Simulation summary

According to r²SCAN, AgBi4F13 [I-4] has an effective mass of holes in the c direction of 16 mₑ.
At the r²SCAN level, TaLaN3 [P1] shows a hole effective mass at 4° from the normal to the ac plane of 0.93 mₑ, an effective mass of holes in a direction inclined at 2° to [101] of 1.6 mₑ and a valence-band hole effective mass at an angle of 27° to a of 3.0 mₑ.